DFT-r2SCAN run on CuAgAuZn2 (Cmcm) finished: color coordinate L* = 87, CIE 1976 a* coordinate = 6, CIE b* = 7, C* = 9
DFT-r2SCAN run on V8Cr (I4/mmm) finished: V 3d projected DOS at the Fermi level (states/eV per V atom) = 1.12, Cr 3d projected DOS at the Fermi level (states/eV per Cr atom) = 0.96
DFT-r2SCAN run on Ir2In2Ga (Ibam) finished: absolute value of the nuclear quadrupole coupling constant of gallium = 52.0 MHz, position of the highest-frequency peak in the gallium NQR spectrum = 28.7 MHz
DFT-r2SCAN run on La2MnScS6 (P21/c) finished: elastic constant C44 = 47.9 GPa, elastic constant C55 = 33.5 GPa, elastic constant C66 = 33.9 GPa, elastic constant C15 = 4.6 GPa, elastic constant C25 = 0.5 GPa, elastic constant C35 = -0.6 GPa
DFT-r2SCAN run on CaNF (C2/m) finished: density of states effective mass for electrons = 4.2 m_e, conduction-band effective DOS at 300 K = 2.2e+20 cm^-3, splitting between the lowest CB and the next like-spin CB = 0.98 eV, hole mass = 4.0 m_e, density-of-states mass m_d* for holes = 7.3 m_e, effective density of states for holes at T = 300 K = 5e+20 cm^-3
r2SCAN+U run on Mo2O4(SO4) (P21) finished: computed E_g^dir = 1.01 eV
PBEsol+D3(BJ) run on I2Br (C2), +1% uniaxial strain along [100] (remark: doubtful) finished: harmonic mean of the directional hole effective masses = 0.974 m_e
r2SCAN+rVV10 run on AlInP2 (100) [zincblende (110)]/zinc tin phosphide (110) interface finished: work of separation W_sep = 2.05 J/m², shortest interfacial contact distance = 2.35 angstrom, interfacial dipole = -0.01 eV
r2SCAN with spin–orbit coupling run on WMoS4 (P-6m2), holes (remark: The undoped crystal's own electrons and holes change the coefficient by 10 μV/K or more up to 10¹⁸ per cm³ at 900 K, and the second set's often at heavier doping and lower temperature too. Those values hang on the gap, and on giving electrons and holes the same relaxation time. r2SCAN usually makes a gap too narrow. HSE06 gives these bands a gap of 1.34 eV) finished: Seebeck coefficient α for a doping density of 1e+18/cm³ at 300 K = 454 uV/K, Seebeck coefficient α for a doping density of 1e+19/cm³ at 300 K = 260 uV/K, Seebeck coefficient α for a doping density of 1e+20/cm³ at 300 K = 94 uV/K, Seebeck coefficient α for a doping density of 1e+21/cm³ at 300 K = 36 uV/K
r2SCAN+rVV10 run on La2SiAt2 (P-3m1) finished: computed band gap = 0.44 eV
DFT-r2SCAN run on ordered inverse spinel zinc orthostannate (P4122) finished: vibrational contribution to the free energy at 50 K = 63 meV/atom, vibrational contribution to the free energy at 100 K = 61 meV/atom, vibrational contribution to the free energy at 200 K = 52 meV/atom, vibrational contribution to the free energy at 298 K = 35 meV/atom, vibrational contribution to the free energy at 600 K = -54 meV/atom, vibrational contribution to the free energy at 1000 K = -228 meV/atom
DFT-r2SCAN run on YbBe13 (Fm-3c) (remark: metallic, and in good metals electrons carry most of the heat) finished: ratio of bulk to shear moduli (K/G) = 0.83, longitudinal sound velocity = 8.71 km s⁻¹, shear-wave speed c_s = 5.93 km s⁻¹, mean acoustic wave velocity = 6.46 km s⁻¹, Debye temperature (Θ_D) = 913 K, minimum lattice thermal conductivity = 2.6 W/(m K)
DFT-r2SCAN run on Cd8Te7Se (F-43m) finished: dE_g/dT due to thermal expansion at 300 K = -0.03 meV/K, ΔE_g from zero-point lattice expansion = -7 meV, thermal expansion contribution to the band gap renormalization at 300 K (including zero-point expansion) = -10 meV
DFT-r2SCAN run on Hf3VC2As2 (P3m1) finished: centroid of the occupied As 4s PDOS (E_F = 0) = -11.23 eV, n(As 4p) per atom summed over filled states = 3.7, centroid of the occupied As 4p PDOS (E_F = 0) = -3.24 eV
DFT-r2SCAN run on LiBeP (P4/nmm), (001) surface plane, outermost layer Li, subsurface P finished: mean in-plane tensile surface stress = 0.6 N/m
PBEsol with spin–orbit coupling run on ullmannite-type PdSbS (P213) finished: square root of the mean-square Fermi velocity = 0.32 ×10⁶ m/s, logarithmic moment ω_ln of the Eliashberg function = 18 meV, α²F(ω)/ω-weighted RMS phonon energy = 23 meV, electron-phonon coupling constant λ times mean square phonon energy = 200 meV², phonon energy ħω where cumulative λ(ω) reaches λ/2 = 20 meV, maximum phonon energy = 35 meV